compound, space group, functional, monolayer strain on release from the crystal [%], bulk interlayer spacing [angstrom], shortest interlayer contact [angstrom]
In2ZrNb2S6, R32, r2SCAN+rVV10, 0.0, 8.09, 3.51